DFT results

r2SCAN+rVV10 predicts that DyOCl (dysprosium oxychloride) in R3̄m, rhombohedral has a conventional cell volume (hexagonal axes) of 342.5 Å³ and a number of formula units Z of 6.
revTPSS gives yttrium scandium aluminum nitride (Y₂Sc₃AlN₆) in Cm, monoclinic a unit cell volume of 294.9 Å³ and a number of atoms in the cell of 24.
PET-MAD-S 1.6 (machine-learned potential) gives LiTaTe2 in P63/mmc a volume of the unit cell of 182.0 Å³ and a number of formula units Z of 2.
vdW-DF-cx gives intermetallic Sr₂Zn₃ in P3̄m1, trigonal a unit cell volume (Z = 1) of 135.6 Å³.
MACE-MPA-0 (machine-learned potential) gives KMg4As3 in R-3m a unit-cell volume (hexagonal axes, Z = 3) of 619.7 Å³.
DFT-PBEsol gives TiN (titanium nitride) in Pm3̄m, cubic a volume of the unit cell (Z = 3) of 68.48 Å³.
DFT-PBEsol gives Cd in Fm-3m (remark: doubtful) a unit cell volume of 82.91 Å³ and a number of atoms in the cell of 4.
MACE-MPA-0 (machine-learned potential) gives yttrium lutetium indium oxide (YLuInO₂) in I4mm, tetragonal a volume of the unit cell (10 atoms) of 204.2 Å³ and a volume per atom of 20.42 Å³.
r2SCAN+U gives chromium molybdenum oxide (CrMo₂O₆) in Pnnm, orthorhombic a volume of the conventional unit cell of 196.2 Å³, a number of formula units Z of 2 and a volume per atom of 10.90 Å³.
DFT-r2SCAN gives intermetallic La₅Sc in R32, rhombohedral a volume of the unit cell (hexagonal axes, 18 atoms) of 637.9 Å³ and a volume per atom of 35.44 Å³.
AM05 predicts that Hg₂Mg₂S₃Se in Pmm2, orthorhombic has a unit-cell volume (8 atoms) of 200.0 Å³.
DFT-r2SCAN predicts that lithium thallium selenide (LiTlSe₂) in I4̄2d, tetragonal has a unit cell volume (Z = 4) of 437.4 Å³ and a volume per atom of 27.34 Å³.
DFT-r2SCAN gives RuO(PO₄) in P4/n, tetragonal a conventional cell volume of 148.1 Å³ and a number of formula units Z of 2.
GAM predicts that Y₃SeS₂ in P3̄m1, trigonal has a cell volume (Z = 1) of 135.9 Å³.
DFT-r2SCAN predicts that K2W3Mo3Se6 in P321 has a unit cell volume of 345.8 Å³ and a number of atoms in the cell of 14.
DFT-r2SCAN gives RbGeBrF₃ in P1, triclinic a volume of the conventional unit cell of 255.7 Å³ and a number of atoms in the cell of 12.